Computed values

According to r2SCAN, Sc2AgZn6 in P6/mmm has a mean Bader charge (Sc) of 1.48 e, a mean Bader charge (Ag) of -0.12 e and a mean Bader charge (Zn) of -0.47 e.
According to r2SCAN+rVV10, tetragonal AgMgBaSb2 in I-4m2 has a mean Bader charge (Ba) of 1.32 e, a mean Bader charge (Mg) of 1.56 e, a mean Bader charge (Ag) of -0.34 e and a mean Bader charge (Sb) of -1.27 e.
According to r2SCAN, tetragonal AgTaZr in P4/nmm has a mean Bader charge (Zr) of 1.14 e, a mean Bader charge (Ta) of -0.44 e and a mean Bader charge (Ag) of -0.70 e.
According to r2SCAN, tetragonal In3CuSc4 in P4/mmm has a mean Bader charge (Sc) of 1.35 e, a mean Bader charge (Cu) of -1.58 e and a mean Bader charge (In) of -1.27 e.
At the r2SCAN+rVV10 level, monoclinic Ag3HBr4 in P21 shows a mean Bader charge (Ag) of 0.49 e, a mean Bader charge (H) of 0.24 e and a mean Bader charge (Br) of -0.43 e.
According to r2SCAN, tetragonal Pd3NiTi8 in P4/mmm has a mean Bader charge (Ni) of -1.45 e and a mean Bader charge (Pd) of -1.46 e.
At the r2SCAN+U level, triclinic CrVP2O8 in P1 shows a mean Bader charge (Cr) of 1.99 e, a mean Bader charge (V) of 2.06 e, a mean Bader charge (P) of 3.90 e and a mean Bader charge (O) of -1.48 e.
At the r2SCAN level, monoclinic Mn5Ba2Ge4 in C2/m shows a mean Bader charge (Ba) of 1.28 e, a mean Bader charge (Mn) of 0.47 e and a mean Bader charge (Ge) of -1.23 e.